Calculated properties

[DFT (r2SCAN)] Sc6CuAl5 (space group Cmmm): stiffness coefficient c11 = 176 GPa, stiffness coefficient c12 = -0.4 GPa, stiffness coefficient c13 = 75.8 GPa, stiffness coefficient c22 = 178 GPa, stiffness coefficient c23 = 72.4 GPa, stiffness coefficient c33 = 104 GPa
[r2SCAN shifted to the HSE06 gap] Na3(H2SO4)(HSO4)3 (space group P1): threshold energy for direct absorption of 1 per micrometer = 8.91 eV, computed absorption threshold measured from the band-gap energy = 1.14 eV, threshold energy for direct absorption of 10 per micrometer = 9.83 eV, α at 589 nm (direct transitions only) = 0.00 per μm, ideal solar cell efficiency for a 0.5 μm thick absorber with direct absorption only = 0.0 %
[hybrid DFT (HSE06)] strontium cobaltite (space group P63/mmc): computed band-gap energy = 2.60 eV
[r2SCAN+rVV10] Mn2VS3 (space group R-3c): heat of formation = -1.17 eV atom⁻¹
[r2SCAN+rVV10] Ta7W (space group Pm-3): net magnetic moment μ = 0.00 μ_B/atom
[r2SCAN with spin–orbit coupling] Al(OH)2Br·2H2O (space group C2/c), electrons as charge carriers: thermoelectric power (TEP) at 900 K with doping of 1e+18 per cubic centimetre = -532 μV/K, thermoelectric power (TEP) at 900 K with doping of 1e+19 per cubic centimetre = -335 μV/K, thermoelectric power (TEP) at 900 K with doping of 1e+20 per cubic centimetre = -154 μV/K
[r2SCAN+rVV10] C12H21NO2 (space group P-1): heat of formation = -0.19 eV atom⁻¹
[r2SCAN+rVV10] (1 0 1) LiSrBi surface (space group Pnma), top layer Li, then Bi: surface LUMO depth below the bulk conduction band minimum = 0.24 eV, mean in-plane tensile surface stress = 0.1 N/m
[DFT (r2SCAN)] 27R-silicon carbide, ε_[1-100] = +1.5%, uniaxial: E(ε) − E(0) = 3.561 meV/atom, σ (uniaxial, tension positive) = 7.334 GPa
[DFT (r2SCAN)] Y4Rh7As6 (space group Im-3m): atomic volume = 17.2 A^3/atom
[DFT (r2SCAN)] PtNi2Si4 (space group R-3m), under 3 GPa pressure: lowest optical-branch frequency at the BZ center (negative for an imaginary mode) = 73.51 1/cm
[DFT (r2SCAN)] MgZnS2 (space group Pna21), +1% biaxial strain in the (001) plane: a-axis lattice constant = 6.843 Å, lattice constant b = 7.920 Å, lattice parameter c = 6.312 Å, ρ_calc = 2.986 g/cc, average nearest-neighbor distance ⟨dNN⟩ = 2.375 Å, shortest Mg–neighbor distance in the first coordination shell = 2.450 Å